First-principles data

Compound, Space group, Case, Theory, Remark, Result, expt.
tetragonal PaDyN2Se, I4mm, -, r2SCAN shifted to the HSE06 gap, -, "long-wavelength index of refraction 2.87; ε∞ 8.25; refractive index n (λ = 589 nm) 3.17; double refraction at long wavelengths 0.272; birefringence Δn at 589 nm 0.363; E_onset (direct absorption, α = 1/μm) 2.66 eV", -
bromellite (beryllium oxide), -, +5.4% [11-20]/[0001] shear strain, DFT (r2SCAN), without LO-TO splitting, highest optical phonon frequency at Γ 894 cm^-1, "unstrained BeO (bromellite, P63mc): highest zone-centre phonon = 1097 cm⁻¹ (Raman)"